DFT results

formula & space group & method & remark & result \\
\hline
orthorhombic Al5 Cr2 V2 & Immm, orthorhombic & r2SCAN meta-GGA & doubtful; another spin order may be lower & magnetic moment 1.96 μB per formula unit \\
triclinic Br48 Er7 Na24 Y1 & P-1, triclinic & r2SCAN+rVV10 & 4f moments left out & total spin moment per formula unit 0.00 μB \\
Ti7Pt6Cu3N3 & Pm-3m & r2SCAN meta-GGA & - & net magnetic moment per formula unit 0.00 μB \\
monoclinic La1 S4 Y1 & P2$_{1}$, monoclinic & r2SCAN+rVV10 & - & net moment per formula unit 0.00 μB \\
Cr4Si3 & P-31m & r2SCAN meta-GGA & - & net magnetic moment 0.00 μB/formula unit \\
triclinic (H$_{3}$O)$_{8}$HgSn$_{3}$Cl$_{24}$·32H$_{2}$O & P-1, triclinic & r2SCAN+rVV10 & the magnetic order is undecided & net magnetic moment per formula unit 2.00 μB \\
monoclinic Ca1 Li2 Se4 Th1 & Pm, monoclinic & r2SCAN meta-GGA & - & net magnetic moment per formula unit 0.00 μB \\
CoRuNi16 & C2/m & HSE06 hybrid DFT & doubtful: the run may have ended in a false, metastable or unconverged electronic or spin state; another spin order may be lower & magnetic moment 17.80 μB per formula unit \\